{"compound": "SrYNpO6", "space_group": "P-31c, no. 163", "method": "r2SCAN meta-GGA", "in-plane (ab) hole effective mass [m0]": 8.3, "hole mass parallel to the c-axis [m0]": 2.9}
{"compound": "In2Ga4AsN3Sb2", "space_group": "P1, no. 1", "method": "HSE06 hybrid DFT", "remark": "doubtful: it includes the strain energy of another functional's geometry", "E_mix (ref. InGa2As2Sb and InGa2N2Sb, both Cm) [meV/atom]": 19.37}
{"compound": "BaSr2Fe2O6", "space_group": "I4/mmm", "method": "r2SCAN+U", "ρ [g cm⁻³]": 5.40, "energy relative to competing phases [meV/atom]": 29}
{"compound": "La4BiAs2P", "space_group": "P2/m, no. 10", "method": "r2SCAN+rVV10", "density of states at the Fermi level [per eV per atom]": 0.041}
{"compound": "Ba4Hf3TiO12", "space_group": "Amm2, no. 38", "system": "at 600 K", "method": "r2SCAN meta-GGA", "50% thermal conductivity accumulation frequency at 100 nm grain size [cm-1]": 117, "90% thermal conductivity accumulation frequency at 100 nm grain size [cm-1]": 335}
{"compound": "In2GaAlP4", "space_group": "P3m1, no. 156", "system": "at 8 GPa", "method": "r2SCAN meta-GGA", "remark": "without LO-TO splitting", "top zone-centre optical mode [cm-1]": 486}
{"compound": "Mg2Sc3TiS8", "space_group": "R-3m, no. 166", "method": "r2SCAN meta-GGA", "absolute value of eQV_zz/h at the scandium nucleus [MHz]": 2.27, "highest NQR transition frequency for Sc [MHz]": 0.474, "Vzz at the Ti nucleus [×10²¹ V/m²]": -6.99, "ηQ(Ti)": 0.00, "absolute value of eQV_zz/h at the titanium nucleus [MHz]": 41.7, "highest NQR transition frequency for Ti [MHz]": 8.94}
{"compound": "W2P3", "space_group": "C2/m, no. 12", "method": "r2SCAN meta-GGA", "volume [Å³ per atom]": 16}
{"compound": "La3YV4O16", "space_group": "C222", "method": "r2SCAN meta-GGA", "stiffness matrix element C11 [GPa]": 297, "stiffness matrix element C12 [GPa]": 79.2, "stiffness matrix element C13 [GPa]": 80.7, "stiffness matrix element C22 [GPa]": 130, "stiffness matrix element C23 [GPa]": 116, "stiffness matrix element C33 [GPa]": 135}
{"compound": "SrPdSb", "space_group": "P-6m2", "system": "+3% uniaxial strain along [1-100]", "method": "rev-vdW-DF2", "lowest zone-center optical phonon frequency (negative if imaginary) [cm-1]": 85.70}
{"compound": "Zr2TiNb", "space_group": "Fm-3m, no. 225", "method": "r2SCAN meta-GGA", "imaginary part of the interband dielectric function at 3 eV": 15, "imaginary part of the interband dielectric function at 5 eV": 13}
{"compound": "Ta6O13(TeO3)2", "space_group": "P6_3/m, no. 176", "system": "Te monovacancy (V_Te)", "method": "HSE06 hybrid DFT", "(2+/0) level relative to the valence band maximum [eV]": 1.67, "(2+/0) level's depth below the conduction band minimum [eV]": 2.66, "(0/2-) level relative to the valence band maximum [eV]": 1.68, "(0/2-) level's depth below the conduction band minimum [eV]": 2.65, "(2-/4-) level relative to the valence band maximum [eV]": 2.17, "(2-/4-) level's depth below the conduction band minimum [eV]": 2.17}